Calculated properties

SnSi2O6 (C222) / r2SCAN / first-shell O bond distance (max.): 1.615 Å